DFT results

[r2SCAN+rVV10] Mg₃Te₂Se (Cc): V/N = 30.7 Å³/atom
[r²SCAN] SrY₂MnN₄ (Cmcm): EFG Vzz (Sr) = 5.03 ×10²¹ V/m², ηQ(Sr) = 0.29, absolute value of eQV_zz/h at the strontium nucleus = 37.1 MHz, maximum strontium nuclear quadrupole resonance (NQR) frequency = 6.14 MHz, EFG Vzz (Y) = 2.68 ×10²¹ V/m², ηQ(Y) = 0.58